DFT results

Crystal  Symmetry  Functional  Remark  Total spin moment [μB per formula unit]
ZnLiBO$_3$  #2  r2SCAN+rVV10  -  0.00
Fe$_2$LiRbCl$_8$  #12  r2SCAN+U+rVV10  -  0.00
MgZnO2  Pmc21  r2SCAN  -  0.00
DyPt4As3  P4/mmm  r2SCAN  4f moments left out  0.00
PtFeB$_2$  #119  SCAN  another spin order may be lower  1.25
SrIn2As2  P63/mmc  r2SCAN  -  0.00
Zn3BeS4  I-42m  r2SCAN  -  0.00
AlInMnNi  P4/mmm  PBE  another spin order may be lower  2.68
Zn$_2$RbSb$_2$  #139  r2SCAN  -  0.00
Co2PdFe  P21/m  optB88-vdW  another spin order may be lower  6.18
spinel Cr$_2$FeS$_4$  -  PBEsol  -  2.03
In$_7$Si$_2$  #166  r2SCAN  -  0.00
ZnCaF$_4$  #88  r2SCAN  -  0.00
FeBi$_2$RuO$_6$  #146  PBE  another spin order may be lower  3.84
Al$_3$MnTa$_2$  #166  r2SCAN  -  0.00
MoCrF$_6$  #148  r2SCAN+U  -  0.00